{"formula": "Cd3HgTe4", "sg": "No. 221", "xc": "PBE", "remark": "doubtful: it includes the strain energy of another functional's geometry", "energy relative to the composition-weighted average of CdTe and HgTe in their Fm-3m forms [meV/atom]": -0.362}